Simulation summary

Crystal & Symmetry & Theory & Refractive index at long wavelengths & Electronic permittivity & Refractive index at 589 nm & Birefringence at long wavelengths & Birefringence at 589 nm & Abbe number \\
\hline
C₂₀H₃₄N₄O₁₈U₂ & P1̄, triclinic & r2SCAN+rVV10 shifted to the HSE06 gap & 1.65 & 2.73 & 1.68 & 0.037 & 0.035 & 38 \\